Computed values

## Tl₃VO₄ (Imm2)
HSE06 results
valence band complexity factor Nv*K* from HSE06: 2.2
HSE06 hole effective mass along the lightest direction: 0.58 m_0
largest principal hole effective mass (HSE06): 1.52 m_0
smallest HSE06 direct gap between the top two valence bands near the band edge: 0.99 eV
assured valence-band Fermi surface complexity factor Nv*K* from HSE06: 2.2
assured m*_DOS,h (HSE06): 1.54 m_0

## AgMgBeAlSe₄ (I4̄)
HSE06 results
valence band complexity factor Nv*K* from HSE06: 1.3
HSE06 hole effective mass along the lightest direction: 1.17 m_0
largest principal hole effective mass (HSE06): 1.20 m_0
smallest HSE06 direct gap between the top two valence bands near the band edge: 0.01 eV
assured valence-band Fermi surface complexity factor Nv*K* from HSE06: 1.3
assured m*_DOS,h (HSE06): 1.41 m_0